DFT results

ordered AgTe0.5S1.5 (Cc), antisite Ag on the Te sublattice, optimal growth conditions for forming the defect | r2SCAN with HSE06 band edges | formation energy in the 0 charge state with the Fermi level at the valence band maximum: 1.56 eV | formation energy in the -1 charge state with the Fermi level at the valence band maximum: 2.69 eV | formation energy in the -2 charge state with the Fermi level at the valence band maximum: 4.04 eV
TiFeRh2 (P4/mmm) | r2SCAN meta-GGA | Vzz at the Ti nucleus: -0.63 ×10²¹ V/m² | Ti quadrupolar asymmetry parameter ηQ: 0.00 | magnitude of e²qQ/h at the Ti site: 3.78 MHz | highest nuclear quadrupole resonance frequency of titanium: 0.809 MHz | Vzz at the Fe nucleus: 2.78 ×10²¹ V/m² | Fe quadrupolar asymmetry parameter ηQ: 0.00
SrMg3TiN4 (Cm), at 300 K | r2SCAN meta-GGA | a-axis lattice thermal conductivity: 7.6 W/mK | κph ∥ b: 12 W/mK | κ_lat (c axis): 6.9 W/mK
Ni3CuGe3Si (Pm) | r2SCAN+rVV10 | ρ: 7.61 g/cm^3 | DOS at EF: 0.338 per eV per atom
Ca3Au2Cd2Sb4 (P-3m1) | GGA-PBEsol | mean atomic volume: 26.1 Å3/atom
antiperovskite Ca3BiN (Pm-3m), Te on Bi's site | HSE06 hybrid DFT | trap level Et − Ev (1+/0): 1.05 eV | trap depth Ec − Et (1+/0): 0.00 eV
Ti4Nb2Al3C3 (C2/c) | r2SCAN meta-GGA | heat of formation: -0.74 eV atom⁻¹
SrLaAu2P2 (P-3m1), on the lattice of SrLaPt2P2 | PET-MAD-S 1.6 (machine-learned potential) | lowest optical phonon frequency at Γ (imaginary shown as negative): 63.72 cm⁻¹
SnVSbO6 (P-31c) | r2SCAN+U | mean atomic volume: 11.2 Å3/atom
Sc2(CN2)3 (R-3c), H interstitial defect, optimal growth conditions for forming the defect | r2SCAN with HSE06 band edges | formation energy in the +1 charge state with the Fermi level at the valence band maximum: -1.14 eV | formation energy in the -1 charge state with the Fermi level at the valence band maximum: 4.52 eV
Zr2Ti3Ru (R-3m) | r2SCAN meta-GGA | magnitude of e²qQ/h at the Ti site: 12.9 MHz | highest nuclear quadrupole resonance frequency of titanium: 2.53 MHz | Vzz at the Ru nucleus: 15.3 ×10²¹ V/m² | Ru quadrupolar asymmetry parameter ηQ: 0.00 | magnitude of e²qQ/h at the Ru site: 171 MHz | highest nuclear quadrupole resonance frequency of ruthenium: 51.2 MHz
Hf4GePN2 (P-6m2) | DFT-LDA | density of states within about 0.2 eV of the Fermi energy: 0.270 states/eV per atom
ZnC2O4 (P21/c) | r2SCAN meta-GGA | high-frequency relative permittivity: 3.00 | ionic permittivity: 11.4 | refractive index: 1.73 | refractive index anisotropy (Δn): 0.226 | reflectivity below the band gap: 0.072 | optical polarizability: 6.94 Å³ per formula unit
YAgF4 (P4/mmm) | HSE06 hybrid DFT | calculated lowest direct bandgap: 4.80 eV | calculated band gap with SOC: 4.64 eV | calculated lowest direct bandgap including spin-orbit interaction: 4.64 eV
Cu(O2)(SeO3) (P21/c) | r2SCAN meta-GGA | copper 3d occupation number per atom: 9.2 | mean energy of the filled copper 3d states measured from the valence band edge: -1.86 eV | selenium 4p occupation number per atom: 2.1 | mean energy of the filled selenium 4p states measured from the valence band edge: -4.94 eV | oxygen 2p occupation number per atom: 4.5 | mean energy of the filled oxygen 2p states measured from the valence band edge: -3.88 eV
La3Ni2O7-2222 (Cmcm) | r2SCAN+U | net magnetization: 0.25 μB per atom